trigonal Li2SnF6 [P-31m, trigonal]
functional: vdW-DF2
cell volume (9 atoms): 101.8 Å³

zincblende GaAs
functional: PET-OMat-S (machine-learned potential)
cell volume: 190.6 Å³
number of atoms in the cell: 8

B20 RuSi
functional: GGA-PBE
cell volume: 106.2 Å³
number of atoms in the cell: 8

Zr2CS2 [I4/mmm]
functional: r²SCAN+rVV10
cell volume: 208.4 Å³
number of formula units Z: 2
volume per atom: 20.84 Å³

orthorhombic Ni2Mn3O8 [Pmn2_1, orthorhombic]
functional: r²SCAN+U
cell volume (Z = 2): 259.5 Å³
volume per atom: 9.980 Å³

hexagonal Ti2ZnN [P6_3/mmc, hexagonal]
functional: AM05
cell volume: 102.3 Å³
number of formula units Z: 2
volume per atom: 12.79 Å³

RuZn3 [I4/mmm]
functional: r²SCAN
cell volume: 108.3 Å³
number of formula units Z: 2

tetragonal Cu2GaBS4 [I-42m, tetragonal]
functional: r²SCAN+rVV10
cell volume: 256.8 Å³
number of atoms in the cell: 16

Li2P3 [C2/m]
functional: PBE+D3(BJ)
cell volume (20 atoms): 357.8 Å³

pyrite FeS2 [Pa-3, cubic]
functional: PBE0
cell volume (12 atoms): 159.6 Å³
volume per atom: 13.30 Å³

orthorhombic LuPdGa [Pnma, orthorhombic]
functional: r²SCAN
cell volume: 223.4 Å³
number of atoms in the cell: 12

TlSnO3 [Pm-3m]
functional: r²SCAN+rVV10
cell volume: 66.30 Å³
number of atoms in the cell: 5